| Crystal | Space group | Functional | Bulk modulus K [GPa] | experimental value |
|---|---|---|---|---|
| SrRhSb2 | Cmcm | r2SCAN+rVV10 | 72 | - |
| ζ-Fe2N-type W2C | - | r2SCAN | 353 | - |
| KMgBr3 | Cmcm | r2SCAN+rVV10 | 29 | - |
| NiPS4 | No. 12 | r2SCAN+rVV10 | 48 | - |
| Cu3TaSe2S2 | No. 35 | r2SCAN | 40 | - |
| MnVO3 | No. 2 | r2SCAN+U | 167 | - |
| PbCuOSe | No. 129 | PBEsol | 35 | - |
| CrCuTe4 | No. 10 | PBEsol | 38 | - |
| ScPt6Zn | P4/mmm | r2SCAN | 227 | - |
| Cr2RhIr | No. 25 | r2SCAN | 203 | - |
| TiVNb6 | No. 123 | PET-MAD-S 1.6 (machine-learned potential) | 124 | - |
| Sr2GaAlS5 | No. 36 | r2SCAN | 53 | - |
| Nb3Fe8Ir | P3m1 | r2SCAN | 175 | - |
| SrYCoO4 | No. 107 | r2SCAN+U | 171 | - |
| Mg2Rh3In | No. 65 | r2SCAN | 144 | - |
| Fe5Ga3 | No. 65 | r2SCAN | 145 | - |
| CaIr2O6 | No. 62 | r2SCAN | 158 | - |
| ZrTiOs2 | No. 225 | r2SCAN | 236 | - |
| palmierite-type Ba3Nb2O8 | - | r2SCAN | 74 | - |
| MnPd2O6 | No. 162 | r2SCAN+rVV10 | 81 | - |
| Li6Zn9N8 | No. 44 | r2SCAN | 130 | - |
| cubic NaClO3 | - | PBEsol | 26 | bulk modulus = 25.89 GPa (cubic, 298 K, adiabatic, from single-crystal constants, resonance) |
| Na2NiO3 | No. 12 | MACE-MPA-0 (machine-learned potential) | 70 | - |
| Ca4Al2Si2O11 | R-3c | r2SCAN | 158 | - |